Formula; Space group; Functional; Result
θ-Al2O3; C2/m; MACE-MPA-0 (machine-learned potential); "unit cell volume 193.1 Å³; number of formula units Z 4"
MnPt2Sb; Fm-3m; DFT-r2SCAN; "cell volume 272.5 Å³; number of atoms in the cell 16"
K3Ba6BiSb2O3; C2/m; DFT-HSE06; "unit cell volume (30 atoms) 927.7 Å³; volume per atom 30.92 Å³"
Au2Bi3; P63/mmc; r²SCANh; "volume of the conventional unit cell 272.6 Å³; number of formula units Z 2"
ScNi6Zn; P-6m2; DFT-r2SCAN; "cell volume V 94.43 Å³; number of formula units Z 1"
zinc-blende GaSb; -; SCAN; unit cell volume (8 atoms) 230.4 Å³
CaTiF6; Fm-3m; PET-MAD-S 1.6+D3(BJ) (machine-learned potential); "unit cell volume 555.7 Å³; number of atoms in the cell 32"
Ag2GaAlTe4; I-4; DFT-r2SCAN; conventional cell volume (16 atoms) 491.5 Å³
Al; Fm-3m; r²SCANh; unit cell volume (4 atoms) 63.28 Å³
CaPb2SnSe4; P2/m; r²SCAN+rVV10; "unit cell volume 222.0 Å³; number of formula units Z 1; volume per atom 27.75 Å³"
IrOTe; P3m1; DFT-PBEsol; unit cell volume (Z = 1) 49.10 Å³
CaAg2TeSe4; Imma; DFT-r2SCAN; "unit cell volume 764.8 Å³; number of atoms in the cell 32"
IrCu2Al; F-43m; MS-PBEl; "conventional cell volume 203.3 Å³; number of formula units Z 4"
ZrCrAl4; Pmma; DFT-r2SCAN; "unit cell volume 201.7 Å³; number of atoms in the cell 12"
Ca2Al3O6; I-43m; HSEsol; "unit cell volume (44 atoms) 715.9 Å³; volume per atom 16.27 Å³"
CaMgSb; I4/mmm; PET-OMAD-S (machine-learned potential); cell volume (12 atoms) 311.1 Å³
cubic perovskite CsPbCl3; -; PBE+D3; "volume of the conventional unit cell (Z = 1) 182.3 Å³; volume per atom 36.46 Å³"
Fe2STe; P-6m2; DFT-PBE; "cell volume 66.81 Å³; number of formula units Z 1"
Sc2IrCoGa4; Amm2; DFT-r2SCAN; "unit cell volume 257.1 Å³; number of atoms in the cell 16; volume per atom 16.07 Å³"
MnGe2I6; C2/m; rVV10; "cell volume 642.8 Å³; number of formula units Z 2"
alpha-MgSO4; -; DFT-r2SCAN; "cell volume V 261.7 Å³; number of atoms in the cell 24; volume per atom 10.90 Å³"
AlB7P8; Pmm2; optB88-vdW; "unit cell volume 276.4 Å³; number of atoms in the cell 16; volume per atom 17.28 Å³"
CuFeSe2; I-42d; DFT-r2SCAN; "unit-cell volume 337.6 Å³; number of atoms in the cell 16; volume per atom 21.10 Å³"
Ca2Hf3ZrIr4; C222; BEEF-vdW; "unit cell volume 450.9 Å³; number of formula units Z 2; volume per atom 22.55 Å³"
Ta5Mo3; C2/m; DFT-r2SCAN; unit-cell volume (Z = 2) 272.2 Å³
PbBr2; Fm-3m; revPBE0; cell volume V (12 atoms) 411.2 Å³
Mo7Ru; Im-3m; DFT (LDA); unit cell volume (Z = 2) 238.0 Å³
CrTiO2N; Cc; DFT-r2SCAN; volume of the unit cell (20 atoms) 200.2 Å³
LaGe2; P-3m1; DFT-PBEsol; "cell volume 69.49 Å³; number of atoms in the cell 3"
Pb2NbZrO6; P4/mmm; SevenNet-l3i5 (machine-learned potential); "unit cell volume (10 atoms) 144.7 Å³; volume per atom 14.47 Å³"
TlAcTe2; I41/amd; r²SCAN+rVV10; "unit cell volume 621.0 Å³; number of formula units Z 4; volume per atom 38.81 Å³"
cubic perovskite BaMoO3; Pm-3m; DFT-r2SCAN; "unit-cell volume 66.03 Å³; number of atoms in the cell 5; volume per atom 13.21 Å³"